First-principles data

Calculations on half-Heusler HoAuSn with r2SCAN shifted to the HSE06 gap yield a direct absorption coefficient at 589 nm of 49 per μm and an ideal solar cell efficiency for a 0.5 μm thick absorber with direct absorption only of 0.4 %. With r2SCAN+U shifted to the HSE06 gap, we obtain for Cd1 F6 Tl2 V1 (Fm-3m, No. 225) a direct absorption coefficient at 589 nm of 0.15 per μm and an ideal solar cell efficiency for a 0.5 μm thick absorber with direct absorption only of 6.1 %.